When CaGe₂O₅ (P1̄, #2) (under biaxial strain of -1% in the (100) plane) is calculated with HSE06, the minimum optical phonon frequency ω_min at the Γ point (imaginary modes negative) is 94.34 1/cm.
We ran r2SCAN+U on weberite-type Na₂NiGaF₇ and found that its net magnetization is 0.00 μB/atom.
When ordered Ba₀.₅Sr₀.₅HgP (P3̄m1, #164) is calculated with r2SCAN, the density of states within about 0.2 eV of the Fermi energy is 0.591 states/eV per atom.
We ran r2SCAN on Y₂CuS (Cmcm, #63) and found that its mass density is 5.27 g/cm^3, its energy relative to the most stable decomposition products is -13 meV/atom, its cohesive energy is 5.05 eV/atom and its DOS at E_F is 0.50 per eV per atom.
We ran r2SCAN on the (101̄0) surface plane of Ga₃Al₂SbN₃As₃ (P31m, #157) (5.1 Å thick film) and found that its surface EA is 4.08 eV.
When Pd₆Ge₂Si (P6̄2m, #189) is calculated with r2SCAN, the K_0 is 176 GPa.
We ran HSE06 on RbV₂O₄(IO₃)₃ (Ima2, #46) and found that its calculated minimum direct energy gap is 2.72 eV, its calculated E_g (with SOC) is 2.72 eV and its calculated lowest direct bandgap including spin-orbit interaction is 2.72 eV.
When Ti2Cu2Si2AsP (P4mm) is calculated with r2SCAN, the enthalpy of formation is -0.57 eV/atom.
When CoSbS (cobalt sulfoantimonide) (P2₁3, #198) is calculated with r2SCAN (remark: signs depend on the cell's orientation), the electronic contribution to the Pockels coefficient r41 is 0.53 pm/V.
When n-type carriers in CsCuZrSe₃ (Cmcm, #63) is calculated with r2SCAN+SOC (remark: The undoped crystal's own electrons and holes change the coefficient by 10 μV/K or more up to 10¹⁹ per cm³ at 600 K and up to 10²⁰ at 900 K, and the second set's often at heavier doping and lower temperature too. Those values hang on the gap, and on giving electrons and holes the same relaxation time. r2SCAN usually makes a gap too narrow. HSE06 gives these bands a gap of 0.95 eV), the Seebeck coefficient at 900 K and a carrier concentration of 1e+19 cm⁻³ is -172 μV K⁻¹, the Seebeck coefficient at 900 K and a carrier concentration of 1e+20 cm⁻³ is -302 μV K⁻¹ and the Seebeck coefficient at 900 K and a carrier concentration of 1e+21 cm⁻³ is -111 μV K⁻¹.
We ran r2SCAN+rVV10 on a film of Sr₂SnS₄(010) (Ama2) on ScBO₃(101̄4) (R3̄c) and found that its interfacial work of separation is 0.57 J m⁻², its shortest nearest-neighbour distance across the interface is 2.34 Å and its interface dipole is -0.48 eV.
We ran r2SCAN+rVV10 on Sr₆Sb₂PS (P2₁/c, #14) and found that its average Bader volume of Sr is 23.2 Å³, its average Bader volume of Sb is 65.1 Å³, its average Bader volume of P is 43.9 Å³ and its average Bader volume of S is 38.1 Å³.
We ran r2SCAN+rVV10 on SrIr₄Bi₁₂ (Im3̄, #204) and found that its electric field gradient (EFG) V_zz at strontium nuclei is 0.00 ×10²¹ V/m², its electric field gradient (EFG) V_zz at bismuth nuclei is -29.9 ×10²¹ V/m², its asymmetry parameter of the electric field gradient at Bi is 0.33, its abs(C_Q) for Bi is 305 MHz and its highest pure quadrupole resonance frequency of bismuth is 50.3 MHz.
We ran r2SCAN on Ti₆Zn₅In (P4/mmm, #123) and found that its shear modulus is 49 GPa and its Young's modulus of elasticity is 129 GPa.
We ran r2SCAN on WFe₂ (Fd3̄m, #227) and found that its net magnetization is 1.66 μB/atom.
We ran r2SCAN on Co₅CuAl₆ (Cmmm, #65) and found that its ħω_p is 4.33 eV, its v_F,rms is 5.32 ×10⁵ m/s, its ρ·λ is 15.5 ×10⁻¹⁶ Ω m², its ω_p,min is 2.90 eV, its maximum plasma frequency is 5.18 eV and its ρλ along the most favorable axis is 11.0 ×10⁻¹⁶ Ω m².